Calculated properties

When tetragonal Ir2TiCaSi (#119) is calculated with r2SCAN meta-GGA, the nearest neighbours (Ir–Si) is 2.48 Å, the nearest neighbours (Ti–Ir) is 2.48 Å and the nearest neighbours (Ca–Ir) is 3.13 Å. We ran r2SCAN meta-GGA on orthorhombic Al2PdHf (#63) and found that its mean Bader basin volume (Hf) is 15.7 Å³, its mean Bader basin volume (Pd) is 28.4 Å³ and its mean Bader basin volume (Al) is 11.5 Å³.